Calculated properties

* InLiS in C2/m, no. 12: DFT-PBEsol volume 24.6 Å³ per atom
* BaB₂S₄ in P4/nbm, no. 125: DFT-r2SCAN density 3.16 g/cm³, energy above competing phases 30 meV/atom, cohesive energy 4.87 eV/atom
* SnS with Na impurities at 10^20.2 cm⁻³, grown at 700 °C under conditions corresponding to 1 on a scale from anion-poor (0) to anion-rich (1): VASP (PBEsol with hybrid band edges) (remark: in holes, at the solubility limit) log10 of the doping limit per cm³ 20.55
* ZrTaSi₂ in R-3m, no. 166: DFT-r2SCAN lowest optical phonon at the zone centre (negative if imaginary) 138.6 cm⁻¹